1. FeRh$_{14}$Cu in Amm2: DFT-r2SCAN volume 13.6 Å³ per atom
2. thulium monosulfide in Fm$\bar{3}$m: DFT-r2SCAN density 8.43 g/cm³, energy above competing phases -25 meV/atom, states at Fermi level 0.41 per eV per atom
3. PuBrCl$_3$ in Cmcm: DFT-HSE06 theoretical least direct gap 2.12 eV
4. InNbTeO5(TeO3) in Pca21: DFT-r2SCAN vibrational free energy (50 K) 65 meV/atom, vibrational free energy (100 K) 63 meV/atom, vibrational free energy (200 K) 52 meV/atom, vibrational free energy (298 K) 34 meV/atom, vibrational free energy (600 K) -58 meV/atom, vibrational free energy (1000 K) -236 meV/atom